Simulation summary

PBEsol run on Zr2V3Ir (space group R-3m, no. 166) finished: unit cell volume (hexagonal axes) = 289.7 Å³, number of formula units Z = 3, volume per atom = 16.09 Å³